Calculations on a C dopant on a Bi site (C<sub>Bi</sub>) in LaMg<sub>3</sub>Bi<sub>3</sub> (R-3) with HSE06 hybrid DFT yield a transition level above valence band (0/-1) of 0.01 eV and a transition level below conduction band (0/-1) of 1.03 eV. With PET-OMat-S (machine-learned potential), we obtain for BAl<sub>2</sub>PSb<sub>2</sub> (Imm2) a volume of 22.7 Å³ per atom. Calculations on ZrPd6Te (P4/mmm) with r2SCAN meta-GGA yield a mean Bader charge (Zr) of 1.83 e, a mean Bader charge (Pd) of -0.33 e and a mean Bader charge (Te) of 0.16 e. Calculations on Cr<sub>2</sub>Pd<sub>8</sub>Ge (Immm) with r2SCAN meta-GGA yield a formation energy of -0.20 eV per atom. Calculations on Zn<sub>2</sub>VO<sub>4</sub> (Imma) with r²SCAN+U (remark: without scattering by spins) yield a lattice thermal conductivity along a at 300 K by the Boltzmann equation in r2SCAN+U of 8.65 W/(m K), a lattice thermal conductivity along b at 300 K by the Boltzmann equation in r2SCAN+U of 6.08 W/(m K), a lattice thermal conductivity along c at 300 K by the Boltzmann equation in r2SCAN+U of 5.75 W/(m K), a lattice thermal conductivity in its best direction at 300 K by the Boltzmann equation in r2SCAN+U of 8.65 W/(m K) and a mean lattice thermal conductivity with one isotope of each element at 300 K by the Boltzmann equation in r2SCAN+U of 6.89 W/(m K). With r²SCAN shifted to the HSE06 gap + spin-orbit coupling, we obtain for Cs<sub>5</sub>BiMo<sub>4</sub>O<sub>16</sub> (C2/c) a refractive index at 589 nm (along b) of 1.92, a refractive index at 589 nm (at 6° from a) of 1.93 and a refractive index at 589 nm (nearly perpendicular to the ab plane) of 1.94. Calculations on KLaSiSe<sub>4</sub> (P2<sub>1</sub>) with r2SCAN meta-GGA yield a shear modulus of 12 GPa and a Young's modulus of 30 GPa. Calculations on Ba<sub>2</sub>LaMg (P4mm) with r2SCAN meta-GGA yield a reflectance (450 nm) of 53 %, a reflectance (550 nm) of 56 %, a reflectance (633 nm) of 56 % and a reflectance (650 nm) of 57 %. Calculations on CrHfN2 (R-3m) with r2SCAN meta-GGA yield a field gradient Vzz (Cr) of 1.48 ×10²¹ V/m², a field gradient's asymmetry (Cr) of 0.00, a quadrupole coupling size (Cr) of 5.36 MHz, a highest NQR line (Cr) of 2.68 MHz, a field gradient Vzz (Hf) of 3.67 ×10²¹ V/m² and a field gradient's asymmetry (Hf) of 0.00. With HSE06 hybrid DFT, we obtain for a Hf dopant on an Al site (Hf<sub>Al</sub>) in AlN glass (site-averaged) (remark: this method missed its lab check in oxides; a learned potential made the glass; only 2 of 6 sites gave a value) a vertical level above valence band (charge -1 to 0) of 2.29 eV and a vertical level below conduction band (charge -1 to 0) of 1.25 eV. Calculations on FeP<sub>4</sub> (C222<sub>1</sub>) with r²SCAN + spin-orbit coupling (remark: The undoped crystal's own electrons and holes change the coefficient by 10 μV/K or more up to 10¹⁸ per cm³ at 900 K, and the second set's often at heavier doping and lower temperature too. Those values hang on the gap, and on giving electrons and holes the same relaxation time. r2SCAN usually makes a gap too narrow. HSE06 gives these bands a gap of 1.81 eV) yield a undoped Seebeck coefficient (600 K) of -173 μV/K and a undoped Seebeck coefficient (900 K) of -147 μV/K. Calculations on CdInPSe (R3m) with r²SCAN and r²SCAN+rVV10 (remark: signs depend on the cell's orientation) yield a Pockels coefficient (r33) of -3.99 pm/V, a Pockels coefficient (r22) of 2.46 pm/V, a Pockels coefficient (r51) of 1.90 pm/V and a Pockels coefficient (r13) of 1.76 pm/V.